| Crystal | Symmetry | System | Method | Remark | Result |
|---|---|---|---|---|---|
| rhombohedral polonium | - | - | r2SCAN+rVV10 | - | reflectivity (450 nm) 98 %; reflectivity (550 nm) 98 %; reflectivity (633 nm) 98 %; reflectivity (650 nm) 98 % |
| Y2Ir5GeB2 | P4/mbm | - | r2SCAN | - | bare conduction-electron plasma energy E<sub>p</sub> 3.39 eV; unscreened plasma energy (minimum over polarisation directions) 1.93 eV; first (lowest) plasmon energy 19.68 eV; solar-weighted absorptance of an optically thick sample 47 %; luminous transmittance of a 10 nm thick film 23 %; hyperbolic bandwidth 0.00 eV |
| hexagonal B2Rh3Tm | P6/mmm, no. 191 | - | r2SCAN | - | reflectivity (450 nm) 48 %; reflectivity (550 nm) 54 %; reflectivity (633 nm) 58 %; reflectivity (650 nm) 59 % |
| Sr3Pd2Zn | Pnma | - | r2SCAN | - | average Sr Bader charge 1.25 e; average Pd Bader charge -1.69 e; average Zn Bader charge -0.39 e |
| HfRh<sub>6</sub>Zn<sub>5</sub> | Cmmm, No. 65 | - | r2SCAN | - | Bader volume averaged over Hf sites 11.6 Å^3; Bader volume averaged over Rh sites 16.8 Å^3; Bader volume averaged over Zn sites 10.8 Å^3 |
| interfacial sulfur impurity on germanium lattice sites, TiGe<sub>2</sub>(010) on Ge(001) | - | impurity sheet density 1.24×10¹⁴ cm⁻² | r2SCAN | the contact is strongly strained; an idealized interface; this method failed its lab check | energy difference (Ge site in the 3rd atomic plane of TiGe<sub>2</sub> minus main interface site) 0.60 eV; site energy when replacing germanium in the interior of TiGe<sub>2</sub>, with the main interface site taken as zero 1.16 eV |
| Fd-3m C(110) on Cc Cu2SiS3(010) | - | - | r2SCAN+rVV10 with HSE06 band edges | - | VBM of the film relative to the substrate -0.61 eV; CBM of the film relative to the substrate 2.19 eV |
| SrCaMnTiO<sub>6</sub> | Pma2, No. 28 | - | r2SCAN+U | - | average Sr Bader charge 1.61 e; average Ca Bader charge 1.62 e; average Mn Bader charge 2.02 e; average Ti Bader charge 2.38 e; average O Bader charge -1.27 e |
| Ca<sub>4</sub>RuO<sub>6</sub> | R-3c, No. 167 | - | Boltzmann equation in r2SCAN | - | r2SCAN BTE coherent share of κ<sub>lat</sub> at 300 K 12.00 %; average relative linewidth ⟨Γ/ω⟩ at 300 K from the r2SCAN phonon Boltzmann equation 2.10 % |
| Sr<sub>2</sub>TaN<sub>3</sub> | C2/c, No. 15 | V<sub>Ta</sub> | HSE06 | - | transition level ε(-1/-2) measured from the VBM 2.82 eV; transition level ε(-1/-2) measured down from the CBM 0.70 eV |
| sodium tetrachloroferrate | P2<sub>1</sub>2<sub>1</sub>2<sub>1</sub>, No. 19 | - | r2SCAN+U+rVV10 | - | enthalpy of formation -1.39 eV/atom |
| Ba<sub>2</sub>HfTiO<sub>6</sub> | P4mm, No. 99 | - | r2SCAN | - | conduction-band effective mass parallel to the ab plane 0.53 mₑ; m<sub>e</sub>* along c 5.7 mₑ |